rhombohedral Hf₄TiC₅ in #166 was studied in PET-OMat-S (machine-learned potential), where its elastic tensor component C44 equals 174.2 GPa, its ν (Hill average) equals 0.209, its polycrystalline longitudinal elastic wave velocity vl equals 6.349 km/s, its vt (polycrystal) equals 3.851 km/s and its ΘD (elastic) equals 552.2 K.
Within PBEsol, InGa3N2As2 in R3m is found to have an elastic tensor component C44 of 30.48 GPa, a ν (Hill average) of 0.302, an estimated Vickers hardness (empirical correlation) of 6.024 GPa, a polycrystalline longitudinal elastic wave velocity vl of 4.894 km/s, a vt (polycrystal) of 2.604 km/s and a ΘD (elastic) of 332.3 K.